DFT results

At the r²SCAN+rVV10 level, Ag<sub>2</sub>MgBr<sub>4</sub> (I-42m) shows a unit cell volume of 418.7 Å³ and a number of atoms in the cell of 14.
According to PET-OMAD-S+D3(BJ) (machine-learned potential), CaMg<sub>7</sub>Sn<sub>4</sub> (P-43m) has a unit cell volume of 305.2 Å³ and a number of atoms in the cell of 12.
At the optB86b-vdW level, BiNi<sub>2</sub>Te<sub>2</sub> (P6<sub>3</sub>/mmc) shows a unit cell volume (Z = 2) of 217.5 Å³.
According to r²SCAN+D3(BJ), C<sub>28</sub>H<sub>22</sub>O<sub>2</sub>S<sub>4</sub> (P2<sub>1</sub>/c) has a unit cell volume of 1182 Å³ and a number of atoms in the cell of 112.
At the r2SCAN level, HgCdOSe (Pca2<sub>1</sub>) shows a unit cell volume (16 atoms) of 343.5 Å³.
At the vdW-DF-cx level, Cs<sub>2</sub>NaTlF<sub>6</sub> (Fm-3m) shows a unit cell volume of 727.7 Å³ and a number of atoms in the cell of 40.
At the PET-OMat-S (machine-learned potential) level, β′-AgZn (Pm-3m) shows a unit cell volume of 32.29 Å³ and a number of atoms in the cell of 2.
At the r²SCAN+rVV10 level, NbMoSe<sub>2</sub>Te<sub>2</sub> (P3m1) shows a unit cell volume (6 atoms) of 145.0 Å³.
At the PET-MAD-S 1.6 (machine-learned potential) level, Na<sub>2</sub>Cl<sub>3</sub> (R-3c) shows a unit cell volume (hexagonal axes, 30 atoms) of 747.9 Å³.
According to revPBE+D3, half-Heusler LuPtBi has a unit cell volume of 283.1 Å³ and a number of atoms in the cell of 12.
According to r2SCAN, BaSrPb<sub>2</sub>O<sub>6</sub> (Imm2) has a unit cell volume of 308.0 Å³ and a number of formula units Z of 2.
At the PBEsol level, RbBiIn2Cl6 (R3) shows a unit cell volume (hexagonal axes, 30 atoms) of 1038 Å³.
According to r2SCAN, CdGa<sub>4</sub>As<sub>4</sub>Se (R3m) has a unit cell volume (hexagonal axes) of 714.0 Å³, a number of formula units Z of 3 and a volume per atom of 23.80 Å³.
At the r²SCAN+rVV10 level, fluorite thorium dioxide shows a unit cell volume of 174.5 Å³ and a number of atoms in the cell of 12.
According to WC, Rb2Cu2SeTe (P-6m2) has a unit cell volume (6 atoms) of 168.0 Å³.
According to r2SCAN, TiGe<sub>3</sub> (C2/c) has a unit cell volume (Z = 32) of 2388 Å³.
At the r2SCAN level, gamma-cesium tin bromide shows a unit cell volume of 782.4 Å³ and a number of atoms in the cell of 20.
At the rVV10 level, AlBNP (P3m1) shows a unit cell volume (Z = 2) of 101.9 Å³ and a volume per atom of 12.74 Å³.
According to PBEsol, SnPbGe10S2Se10 (Cm) (remark: doubtful: it relaxed to a cell whose proportions differ from the given one's by over 8%) has a unit cell volume of 1075 Å³ and a number of atoms in the cell of 48.
At the r²SCAN+rVV10 level, Sc<sub>2</sub>O<sub>2</sub>(SeO<sub>3</sub>) (P2<sub>1</sub>/c) shows a unit cell volume (32 atoms) of 424.6 Å³.
At the r2SCAN level, MnIr<sub>3</sub> (Pm-3m) shows a unit cell volume (Z = 1) of 55.72 Å³.
At the PBE level, Pr<sub>2</sub>Fe<sub>15</sub>Ga<sub>2</sub>C<sub>3</sub> (R-3m) shows a unit cell volume (hexagonal axes, 66 atoms) of 843.5 Å³.
According to PBE, spinel cadmium indate has a unit cell volume of 812.6 Å³, a number of atoms in the cell of 56 and a volume per atom of 14.51 Å³.
According to r²SCAN+rVV10, YBiSnO6 (P42nm) has a unit cell volume of 242.3 Å³ and a number of formula units Z of 2.